DFT results

Within DFT-r2SCAN, CaN₂U (R3̄m) (remark: the magnetic order is undecided) is found to have a net magnetic moment of 1.97 μB per formula unit.
Within DFT-r2SCAN, Be₂MoNi₅ (I4/mmm) is found to have a total magnetic moment of 0.00 μB per formula unit.
Within DFT-PBEsol, TiP-type AsZr is found to have a total magnetic moment per formula unit of 0.00 μB.
Cr₃S₄ (C2/m) was studied in DFT-PBEsol (remark: not the ground state), where its M_tot equals 6.98 μB per formula unit.
K2La2Ti3O10 (I4/mmm) was studied in DFT-r2SCAN, where its total magnetic moment equals 0.00 μB/formula unit.
Pd₂Si₂Tm (I4/mmm) was studied in DFT-r2SCAN (remark: other calculations of this phase find no net moment), where its total magnetic moment per formula unit equals 1.6 μB.
Within HISS, Co₅Gd₂IrPt₄ (Immm) (remark: doubtful: the cell isn't fully relaxed; another spin order may be lower) is found to have a total magnetic moment per formula unit of 26.55 μB.
GeB2As4O11 (C2) was studied in DFT-HSE06, where its magnetic moment equals 0.00 μB/formula unit.
Within DFT-r2SCAN, FeRh3PdAl3 (R-3m) is found to have a total spin moment per formula unit of 0.00 μB.
Within DFT-r2SCAN, Cr₃CuO₈Sc (P6₃mc) (remark: another spin order may be lower) is found to have a M_tot of 6.01 μB per formula unit.
PbSe₆SnZr₂ (R3̄) was studied in DFT-r2SCAN, where its magnetic moment equals 0.00 μB per formula unit.
Within DFT-r2SCAN, BaCuF₄ (Cmc2₁) is found to have a total magnetic moment of 0.00 μB per formula unit.
Within DFT-r2SCAN, AgAl₃As₂S₂ (P4̄m2) is found to have a magnetic moment of 0.00 μB/formula unit.
Within HSE06+D3, ScGeSe3 (Cmc21) is found to have a total spin moment of 0.00 μB/formula unit.
Within r²SCAN+U, La₂MnNiO₆ (P6̄2c) is found to have a net moment of 0.00 μB/formula unit.
Bi₂O₇Th₂ (Fd3̄m) was studied in DFT-r2SCAN, where its total magnetization per formula unit equals 0.00 μ_B.